## La2 N1 P1 in P4/nmm, no. 129
r2SCAN meta-GGA results
cell volume: 193.7 Å³
number of formula units Z: 2

## magnesium orthostannate in I$\bar{4}$2d, no. 122
r2SCAN meta-GGA results
cell volume (28 atoms): 369.6 Å³

## Ag3 Ru1 S8 in R$\bar{3}$, no. 148
optB86b-vdW results
cell volume (hexagonal axes, 36 atoms): 653.8 Å³
volume per atom: 18.16 Å³

## Ni1 Rh1 V1 Zn1 in P4mm, no. 99
PET-OMat-S (machine-learned potential) results
cell volume (Z = 1): 51.96 Å³

## Pt2CuZn in P4/mmm
TPSS results
cell volume: 55.50 Å³
number of atoms in the cell: 4

## La2PtMgN in P4/mmm
HSE06 hybrid DFT results
cell volume: 106.9 Å³
number of formula units Z: 1

## Cu4 Hf3 Ta1 in P4/mmm, no. 123
GGA-PBEsol results
cell volume (8 atoms): 126.7 Å³
volume per atom: 15.83 Å³

## Ge3 Pb1 in I$\bar{4}$2d, no. 122
LAK results
cell volume (Z = 4): 463.9 Å³
volume per atom: 28.99 Å³

## Al2 Nb3 in P4/mbm, no. 127
r2SCAN meta-GGA results
cell volume: 171.1 Å³
number of formula units Z: 2
volume per atom: 17.11 Å³

## As1 Er1 Ni1 in F$\bar{4}$3m, no. 216
GGA-PBEsol results
cell volume: 214.3 Å³
number of atoms in the cell: 12

## F6 H1 Li1 Ti1 in P$\bar{1}$, no. 2
HSEsol results
cell volume (18 atoms): 276.1 Å³
volume per atom: 15.34 Å³

## Co2 Sc1 Sn1 in Fm$\bar{3}$m, no. 225
HSE06 hybrid DFT results
remark: doubtful
cell volume: 260.1 Å³
number of formula units Z: 4
volume per atom: 16.25 Å³

## Ga1 O3 Sc1 in R$\bar{3}$, no. 148
r2SCANh results
cell volume (hexagonal axes, Z = 6): 316.8 Å³
volume per atom: 10.56 Å³

## Co3 Ni2 Si10 in Immm, no. 71
GFN1-xTB (tight binding) results
cell volume (Z = 2): 421.2 Å³

## manganese dihydride in I4/mmm, no. 139
rVV10 results
remark: not the ground state
cell volume: 36.82 Å³
number of formula units Z: 2
volume per atom: 6.136 Å³

## vacancy-ordered double perovskite cesium hexachloroplatinate
CHGNet 0.3.0 (machine-learned potential) results
cell volume (Z = 4): 1142 Å³